Computed values

Compound, Space group, Functional, Volume of the conventional unit cell (hexagonal axes) [Å³], Number of formula units Z
Pb4Sb3, "R-3m, #166", rev-vdW-DF2, 693.2, 3